Computed values

NaCaScF6 in C2/c / r²SCAN / magnetic moment per formula unit: 0.00 μB
Zr2VTa in R-3m / optB86b-vdW (remark: not the ground state) / magnetic moment per formula unit: 0.00 μB
VO2 in Imma / GGA-PBEsol (remark: another spin order may be lower) / magnetic moment per formula unit: 0.99 μB
Hf2N in P42/mnm / r²SCAN / magnetic moment per formula unit: 0.00 μB
AgOsO3 in Pnma / r²SCAN / magnetic moment per formula unit: 0.00 μB
AcPaC2 in R-3m / r²SCAN / magnetic moment per formula unit: 0.00 μB
iridarsenite (IrAs2) in P21/c / HSE / magnetic moment per formula unit: 0.00 μB
NiPd3Se6 in R3 / r²SCAN / magnetic moment per formula unit: 0.00 μB
Cs2Au2VTe4 in C222 / r²SCAN+rVV10 / magnetic moment per formula unit: 1.00 μB
YCu9Si2 in I41/amd / r²SCAN / magnetic moment per formula unit: 0.00 μB
K2NaSbS4 in I-42m / r²SCAN+rVV10 / magnetic moment per formula unit: 0.00 μB
Ca2EuCoO5 in P4mm / r²SCAN / magnetic moment per formula unit: 6.00 μB